First-principles data

Formula	Symmetry	Method	Valence-band spin-splitting energy [meV]	Valence-band spin-splitting coefficient α [eV Å]	Conduction band spin-splitting energy [meV]	Coefficient α of the linear-in-k spin splitting in the conduction band [eV Å]
UMg2TeO8	#65	r2SCAN + SOC	0.00	0.00	0.00	0.00
C12H8AgF3N2O4S	P-1	r2SCAN + SOC	0.00	0.00	0.00	0.00